DFT results

r²SCAN gives a (01-12)-oriented surface of LaY₂Cu₂Al₇ in R-3m (outermost layer CuAl₂, subsurface Y) a work function of 3.79 eV.
r²SCAN gives La4ZnSi3 in Pmm2 a mean Bader charge (La) of 1.20 e, a mean Bader charge (Zn) of -0.90 e and a mean Bader charge (Si) of -1.30 e.
r²SCAN predicts that BiSnO₂F in P2₁/m has a mean Bader charge (Bi) of 2.01 e, a mean Bader charge (Sn) of 1.36 e, a mean Bader charge (O) of -1.28 e and a mean Bader charge (F) of -0.81 e.
r²SCAN+U gives InAlVF₆ in P312 (T = 300 K) a lattice thermal conductivity within one 100 nm grain (a) of 1.6 W/(m K), a lattice thermal conductivity within one 100 nm grain (b) of 1.6 W/(m K) and a lattice thermal conductivity within one 100 nm grain (c) of 0.49 W/(m K).
r²SCAN predicts that Sc₂Ru₅B₂As in P4/mbm has a states at the Fermi level of 0.54 per eV per atom.
r²SCAN gives Ac₂B₄O₉ in P-1 a volume of 11.0 Å³ per atom.
PBEsol gives LaFeSn3 in I4mm an elastic constant C33 of 122.3 GPa, an elastic constant C44 of 28.24 GPa, a Poisson's ratio (Hill average) of 0.303, a longitudinal speed of sound in a polycrystal of 4.103 km/s, a transverse speed of sound in a polycrystal of 2.182 km/s and an elastic Debye temperature of 254.3 K.
r²SCAN shifted to the HSE06 gap gives Sc₇Cl₁₀ in C2/m a refractive index at long wavelengths of 3.03, an electronic permittivity of 9.19, a refractive index at 589 nm of 2.44, a birefringence at long wavelengths of 0.938, a birefringence at 589 nm of 0.414 and an onset of direct absorption at 1 per μm of 0.54 eV.